DFT results

Compound & Symmetry & Theory & Result \\
\hline
Ta10Ge5Si & F222 & r2SCAN meta-GGA & cell length a 9.344 Å; b lattice parameter 9.344 Å; c-axis lattice parameter 12.02 Å \\
hexagonal MnAuGa & P6_3/mmc, no. 194 & HSE06 hybrid DFT & mean density of states in a window of roughly ±0.2 eV centred on EF 0.236 states/eV per atom; spin polarization near the Fermi level 0.83 %; maximum spin magnetic moment on a single atom 4.498 μB \\